Calculated properties

1. HgAg2GeTe4 (space group I-42m): r²SCAN+rVV10 Vzz(Ag) -2.12 ×10²¹ V/m², asymmetry parameter of the electric field gradient at Ag 0.00, Vzz(Te) 44.6 ×10²¹ V/m², asymmetry parameter of the electric field gradient at Te 0.66
2. GaNi6La12 (space group Im-3): DFT (r2SCAN) Vzz(La) -5.98 ×10²¹ V/m², asymmetry parameter of the electric field gradient at La 0.60, La quadrupolar coupling constant CQ (absolute value) 29.8 MHz, max. NQR freq. (La) 6.14 MHz, Vzz(Ni) 6.83 ×10²¹ V/m², asymmetry parameter of the electric field gradient at Ni 0.50
3. SnCa8N2 (space group Immm): r²SCAN+rVV10 Vzz(Sn) 18.0 ×10²¹ V/m², asymmetry parameter of the electric field gradient at Sn 0.16, Vzz(N) -0.51 ×10²¹ V/m², asymmetry parameter of the electric field gradient at N 0.57, N quadrupolar coupling constant CQ (absolute value) 0.251 MHz, max. NQR freq. (N) 0.224 MHz
4. ZnLa2BaO5 (space group I4/mcm): DFT (r2SCAN) Vzz(Ba) -6.10 ×10²¹ V/m², asymmetry parameter of the electric field gradient at Ba 0.00, Ba quadrupolar coupling constant CQ (absolute value) 34.8 MHz, max. NQR freq. (Ba) 17.4 MHz, Vzz(La) 7.39 ×10²¹ V/m², asymmetry parameter of the electric field gradient at La 0.26
5. In2ScCsI6 (space group R3): r²SCAN+rVV10 Vzz(Cs) 0.79 ×10²¹ V/m², asymmetry parameter of the electric field gradient at Cs 0.00, Cs quadrupolar coupling constant CQ (absolute value) 0.066 MHz, max. NQR freq. (Cs) 0.014 MHz, Vzz(Sc) -0.21 ×10²¹ V/m², asymmetry parameter of the electric field gradient at Sc 0.00
6. GaCoLa2C (space group P4/mmm): DFT (r2SCAN) Vzz(C) -2.95 ×10²¹ V/m², asymmetry parameter of the electric field gradient at C 0.00
7. LaNi3PdGa (space group P2/m): DFT (r2SCAN) Vzz(La) 8.94 ×10²¹ V/m², asymmetry parameter of the electric field gradient at La 0.29, La quadrupolar coupling constant CQ (absolute value) 44.5 MHz, max. NQR freq. (La) 9.46 MHz, Vzz(Pd) -11.1 ×10²¹ V/m², asymmetry parameter of the electric field gradient at Pd 0.79
8. AlGa3Hf3 (space group Cmcm): DFT (r2SCAN) Vzz(Al) -0.86 ×10²¹ V/m², asymmetry parameter of the electric field gradient at Al 0.89, Al quadrupolar coupling constant CQ (absolute value) 3.05 MHz, max. NQR freq. (Al) 0.821 MHz
9. Fe2LaSi2 (space group I4/mmm): DFT (r2SCAN) Vzz(La) -7.00 ×10²¹ V/m², asymmetry parameter of the electric field gradient at La 0.04, La quadrupolar coupling constant CQ (absolute value) 34.9 MHz, max. NQR freq. (La) 7.48 MHz, Vzz(Fe) -0.18 ×10²¹ V/m², asymmetry parameter of the electric field gradient at Fe 0.88
10. Ca3Pd2Zn (space group Pnma): DFT (r2SCAN) Vzz(Zn) 7.20 ×10²¹ V/m², asymmetry parameter of the electric field gradient at Zn 0.04, Zn quadrupolar coupling constant CQ (absolute value) 21.2 MHz, max. NQR freq. (Zn) 6.37 MHz
11. Sn3Pd2RhLa3 (space group P-62m): DFT (r2SCAN) Vzz(Pd) 19.2 ×10²¹ V/m², asymmetry parameter of the electric field gradient at Pd 0.00, Pd quadrupolar coupling constant CQ (absolute value) 306 MHz, max. NQR freq. (Pd) 91.8 MHz, Vzz(Sn) 9.96 ×10²¹ V/m², asymmetry parameter of the electric field gradient at Sn 0.66
12. La7SbP5 (space group Cmcm): r²SCAN+rVV10 Vzz(Sb) -8.56 ×10²¹ V/m², asymmetry parameter of the electric field gradient at Sb 0.65, Sb quadrupolar coupling constant CQ (absolute value) 112 MHz, max. NQR freq. (Sb) 31.5 MHz
13. Ru4LaB4 (space group P4_2/n): DFT (r2SCAN) Vzz(La) 16.5 ×10²¹ V/m², asymmetry parameter of the electric field gradient at La 0.00, La quadrupolar coupling constant CQ (absolute value) 82.4 MHz, max. NQR freq. (La) 17.7 MHz, Vzz(Ru) 6.77 ×10²¹ V/m², asymmetry parameter of the electric field gradient at Ru 0.54
14. Al9Ga2Ag (space group P4/mmm): DFT (r2SCAN) Vzz(Ag) -1.27 ×10²¹ V/m², asymmetry parameter of the electric field gradient at Ag 0.00, Vzz(Ga) -1.09 ×10²¹ V/m², asymmetry parameter of the electric field gradient at Ga 0.00, Ga quadrupolar coupling constant CQ (absolute value) 4.49 MHz, max. NQR freq. (Ga) 2.25 MHz
15. SnNbY (space group P4/nmm): DFT (r2SCAN) Vzz(Sn) -1.83 ×10²¹ V/m², asymmetry parameter of the electric field gradient at Sn 0.00
16. Y2ScAs3 (space group P-3m1): DFT (r2SCAN) Vzz(Y) 0.06 ×10²¹ V/m², asymmetry parameter of the electric field gradient at Y 0.00, Vzz(Sc) 0.03 ×10²¹ V/m²
17. Ni2GdO4 (space group Fd-3m): r²SCAN+U Vzz(Gd) 0.00 ×10²¹ V/m², Vzz(Ni) -0.67 ×10²¹ V/m², asymmetry parameter of the electric field gradient at Ni 0.00, Ni quadrupolar coupling constant CQ (absolute value) 2.63 MHz, max. NQR freq. (Ni) 1.32 MHz, Vzz(O) -6.06 ×10²¹ V/m²
18. Fe4Ti3Si4 (space group Immm): DFT (r2SCAN) Vzz(Fe) -3.67 ×10²¹ V/m², asymmetry parameter of the electric field gradient at Fe 0.46
19. LiH3Se2 (space group C2/m): r²SCAN+rVV10 Vzz(Li) 0.053 ×10²¹ V/m², asymmetry parameter of the electric field gradient at Li 0.88, Li quadrupolar coupling constant CQ (absolute value) 0.051 MHz, max. NQR freq. (Li) 0.029 MHz
20. Al2FeY6 (space group P-62m): DFT (r2SCAN) Vzz(Fe) 0.19 ×10²¹ V/m², asymmetry parameter of the electric field gradient at Fe 0.00, Vzz(Al) 2.98 ×10²¹ V/m², asymmetry parameter of the electric field gradient at Al 0.00, Al quadrupolar coupling constant CQ (absolute value) 10.6 MHz, max. NQR freq. (Al) 3.17 MHz
21. matlockite-type EuIF: r²SCAN+rVV10 Vzz(Eu) 7.83 ×10²¹ V/m², asymmetry parameter of the electric field gradient at Eu 0.00, Eu quadrupolar coupling constant CQ (absolute value) 171 MHz, max. NQR freq. (Eu) 51.3 MHz, Vzz(I) -4.63 ×10²¹ V/m², asymmetry parameter of the electric field gradient at I 0.00
22. CuCo3Y3 (space group Cmcm): DFT (r2SCAN) Vzz(Cu) -5.31 ×10²¹ V/m², asymmetry parameter of the electric field gradient at Cu 0.38, Cu quadrupolar coupling constant CQ (absolute value) 28.3 MHz, max. NQR freq. (Cu) 14.5 MHz
23. CuGeON (space group Pmc2_1): DFT (r2SCAN) Vzz(Cu) -10.9 ×10²¹ V/m², asymmetry parameter of the electric field gradient at Cu 0.54, Cu quadrupolar coupling constant CQ (absolute value) 57.9 MHz, max. NQR freq. (Cu) 30.3 MHz, Vzz(Ge) -5.20 ×10²¹ V/m², asymmetry parameter of the electric field gradient at Ge 0.70
24. LiMgPO4 (space group Pnma): DFT (r2SCAN) Vzz(Li) -0.076 ×10²¹ V/m², asymmetry parameter of the electric field gradient at Li 0.24, Li quadrupolar coupling constant CQ (absolute value) 0.073 MHz, max. NQR freq. (Li) 0.037 MHz, Vzz(Mg) 1.14 ×10²¹ V/m², asymmetry parameter of the electric field gradient at Mg 0.16
25. ZnC8O4F4·4H2O (space group P-1): r²SCAN+rVV10 Vzz(Zn) 2.58 ×10²¹ V/m², asymmetry parameter of the electric field gradient at Zn 0.34, Zn quadrupolar coupling constant CQ (absolute value) 7.62 MHz, max. NQR freq. (Zn) 2.24 MHz
26. Pd2AgBi (space group P4/mmm): DFT (r2SCAN) Vzz(Bi) -2.05 ×10²¹ V/m², asymmetry parameter of the electric field gradient at Bi 0.00, Bi quadrupolar coupling constant CQ (absolute value) 21.0 MHz, max. NQR freq. (Bi) 3.49 MHz
27. YSr2S3 (space group Fddd): r²SCAN+rVV10 Vzz(Y) 0.72 ×10²¹ V/m², asymmetry parameter of the electric field gradient at Y 0.31
28. GaAgY (space group P-6m2): DFT (r2SCAN) Vzz(Ag) 15.8 ×10²¹ V/m², asymmetry parameter of the electric field gradient at Ag 0.00, Vzz(Ga) 7.96 ×10²¹ V/m², asymmetry parameter of the electric field gradient at Ga 0.00, Ga quadrupolar coupling constant CQ (absolute value) 32.9 MHz, max. NQR freq. (Ga) 16.5 MHz
29. GaHCl2 (space group C2/c): r²SCAN+rVV10 Vzz(Ga) -19.3 ×10²¹ V/m², asymmetry parameter of the electric field gradient at Ga 0.40, Ga quadrupolar coupling constant CQ (absolute value) 79.7 MHz, max. NQR freq. (Ga) 40.9 MHz, Vzz(H) 1.22 ×10²¹ V/m², asymmetry parameter of the electric field gradient at H 0.01
30. Zn3RhSc6 (space group P2_1/m): DFT (r2SCAN) Vzz(Rh) -5.93 ×10²¹ V/m², asymmetry parameter of the electric field gradient at Rh 0.61
31. ZnAu2Sr (space group Pnma): DFT (r2SCAN) Vzz(Sr) -3.01 ×10²¹ V/m², asymmetry parameter of the electric field gradient at Sr 0.87, Sr quadrupolar coupling constant CQ (absolute value) 22.2 MHz, max. NQR freq. (Sr) 3.46 MHz, Vzz(Zn) 5.30 ×10²¹ V/m², asymmetry parameter of the electric field gradient at Zn 0.13
32. YZr2Ga2 (space group P4/mbm): DFT (r2SCAN) Vzz(Ga) -3.20 ×10²¹ V/m², asymmetry parameter of the electric field gradient at Ga 0.08, Ga quadrupolar coupling constant CQ (absolute value) 13.2 MHz, max. NQR freq. (Ga) 6.63 MHz